First-principles data

According to r2SCAN, Ga4Cu3La2Ge (P-4m2) has a lanthanum 5d occupation number per atom of 2.2, a lanthanum 5d band centre (filled states only, Fermi level at zero) of -2.42 eV, a lanthanum 4f occupation number per atom of 0.2, a lanthanum 4f band centre (filled states only, Fermi level at zero) of -1.76 eV, a copper 3d occupation number per atom of 9.7 and a copper 3d band centre (filled states only, Fermi level at zero) of -3.31 eV. According to r2SCAN, In4Au2Pt (P-1) has an indium 5p occupation number per atom of 1.9 and an indium 5p band centre (filled states only, Fermi level at zero) of -3.50 eV. According to r2SCAN, Zn2AgMg (Pmmn) has a silver 4d occupation number per atom of 9.9, a silver 4d band centre (filled states only, Fermi level at zero) of -5.61 eV, a zinc 3d occupation number per atom of 10 and a zinc 3d band centre (filled states only, Fermi level at zero) of -7.82 eV. At the r2SCAN level, Ru2BiBa3O9 (P-3m1) shows a barium 5p occupation number per atom of 5.9, a barium 5p band centre (filled states only, Fermi level at zero) of -12.28 eV, a bismuth 6s occupation number per atom of 1.6, a bismuth 6s band centre (filled states only, Fermi level at zero) of -8.82 eV, a bismuth 6p occupation number per atom of 1.2 and a bismuth 6p band centre (filled states only, Fermi level at zero) of -5.74 eV.